Compound & Space group & Method & Remark & Result \\
\hline
NbVAu$_{2}$ & P4/mmm & r2SCAN & - & unit cell volume (4 atoms) 65.31 Å³; volume per atom 16.33 Å³ \\
B$_{2}$NSb & P3m1 & SevenNet-0 (machine-learned potential) & doubtful: it relaxed to a cell whose proportions differ from the given one's by over 8% & conventional cell volume 45.16 Å³; number of atoms in the cell 4; volume per atom 11.29 Å³ \\
Nb$_{2}$RuCo$_{3}$ & R-3m & r2SCAN & - & unit cell volume (hexagonal axes, 18 atoms) 236.9 Å³; volume per atom 13.16 Å³ \\
antifluorite sodium selenide & - & r²SCAN+rVV10 & - & cell volume V 307.7 Å³; number of atoms in the cell 12 \\